DFT results

Formula, Symmetry, Functional, Remark, Mean electronic relative permittivity, Long-wavelength refractive index (mean over directions)
Cd5PbS4Se2, P3m1, PBEsol, doubtful, 7.020, 2.650